Computed values

We ran HSE06 on lead fluoride (space group P63mc) and found that its total magnetic moment is 0.00 μB per formula unit.
We ran r2SCAN on KBaNbO4 (space group Cm) and found that its total magnetic moment is 0.00 μB per formula unit.
We ran r2SCAN on SrPtTe (space group P213) and found that its total magnetic moment is 0.00 μB per formula unit.
We ran r2SCAN on HfNi3 (space group Pm-3m) and found that its total magnetic moment is 0.00 μB per formula unit.
When Ag2Ga2Te3Se (space group C2) is calculated with r2SCAN+rVV10, the total magnetic moment is 0.00 μB per formula unit.
We ran PBEsol on Fe2PtPd3Ni2 (space group Amm2) (remark: another spin order may be lower) and found that its total magnetic moment is 8.99 μB per formula unit.
When Si7B6O23 (space group Ima2) is calculated with HSE06, the total magnetic moment is 0.00 μB per formula unit.
When Fe2PdNiB2 (space group Fmm2) is calculated with PBE (remark: another spin order may be lower), the total magnetic moment is 4.37 μB per formula unit.